Simulation summary

SrVCoP₂ (space group I-4m2, no. 119); r2SCAN (remark: other calculations of this phase find no net moment); net magnetic moment: 2.06 μB/formula unit
Mn₂FePtNi₂ (space group P4mm, no. 99); LDA (remark: another spin order may be lower); total magnetization per formula unit: 11.42 Bohr magnetons
Y₃FeMg₅ (space group P-62m, no. 189); HSE06 (remark: not the ground state); net magnetic moment: 3.42 μB/formula unit
Cs2LiScF6 (space group Fm-3m); r2SCAN; total magnetization per formula unit: 0.00 Bohr magnetons
Cs₅Ge₃ (space group C2, no. 5); r2SCAN; total spin moment: 0.00 μB/formula unit
ThZnAsN (space group R-3m, no. 166); HSE06+D3; net moment per formula unit: 0.00 μB
Lu₆VSb₂ (space group P-62m, no. 189); PBE; net moment per formula unit: 0.00 μB
cesium hexafluorovanadate(V) (space group R-3, no. 148); r2SCAN; magnetic moment: 0.00 μB/formula unit
Hf₂BP (space group P6₃/mmc, no. 194); r2SCAN; magnetic moment: 0.00 μB/formula unit
cesium fluorosulfonate (space group R3m, no. 160); HSE06; net moment per formula unit: 0.00 μB
ZnSb₂F₈ (space group C2/m, no. 12); rev-vdW-DF2; total spin moment per formula unit: 0.00 μB
ScIrSb (space group F-43m, no. 216); r2SCAN; total spin moment: 0.00 μB per formula unit
Ca₃GeO (space group C222₁, no. 20); HSE06; total spin moment: 0.00 μB per formula unit
Rh₄BeSi₂ (space group Pnma, no. 62); r2SCAN; total magnetic moment: 0.00 μB per formula unit
Ti₂WC₂N (space group P6₃/mmc, no. 194); r2SCAN; net moment: 0.00 μB/formula unit
Pd₅Ag (space group Pmmn, no. 59); r2SCAN; total spin moment: 1.48 μB/formula unit
La₄Nb₆O₁₉ (space group I222, no. 23); r2SCAN; total spin moment: 0.00 μB per formula unit
KBeAlF₆ (space group C2, no. 5); r2SCAN+rVV10; net moment: 0.00 μB/formula unit
Cs₂RuI₆ (space group I4/mmm, no. 139); r2SCAN+rVV10; magnetic moment per formula unit: 0.00 μB
CsRbLa2Si2O8 (space group P21); r2SCAN; magnetic moment: 0.00 μB/formula unit
Ni₆InSn (space group P4/mmm, no. 123); LDA (VWN); net moment: 0.36 μB/formula unit
Nb₃S₇ (space group P-6, no. 174); PBE; total spin moment: 0.00 μB per formula unit
perovskite rubidium manganese trifluoride; B3LYP (remark: in its own antiferromagnetic order); total spin moment per formula unit: 0.00 μB
V₂MoRuP₄ (space group Pc, no. 7); r2SCAN; net magnetic moment: 0.00 μB per formula unit
Pb₂CuO₂Br (space group C2/m, no. 12); r2SCAN+rVV10; magnetic moment: 0.00 μB per formula unit
Li₂Sr₂Nb₃O₁₀ (space group I4/mmm, no. 139); r2SCAN; total magnetic moment: 0.00 μB per formula unit
Fe₂PdMn (space group P3m1, no. 156); rVV10 (remark: not the ground state; doubtful: the cell isn't fully relaxed); total magnetic moment: 1.53 μB/formula unit
CsCo₂S₂ (space group I4/mmm, no. 139); PBEsol (remark: other calculations of this phase find no net moment); total magnetic moment: 1.57 μB per formula unit
La₂NpO₄S (space group P4/mmm, no. 123); r2SCAN+U (remark: the magnetic order is undecided); net moment: 3.00 μB/formula unit
VInO₃ (space group R3c, no. 161); r2SCAN; magnetic moment per formula unit: 2.0 μB
SrCuCrAs2 (space group F222); PBEsol (remark: another spin order may be lower); total magnetic moment per formula unit: 2.97 μB
CoSbO2(PO4) (space group P1); r2SCAN+U+rVV10; magnetic moment per formula unit: 0.00 μB